When Na2PtO2 [Immm] is calculated with GW (G0W0 from r2SCAN), the calculated band gap is 3.68 eV. When NiZr2N2 [I4/mmm] is calculated with HSE06, the calculated band gap is 0.00 eV. We ran LC-ωPBE on C2HCl5 [Pnma] (P = 0.5 GPa) and found that its calculated band gap is 12.35 eV. When C16H14N2O10 [P-1] is calculated with HSE06, the calculated band gap is 3.31 eV.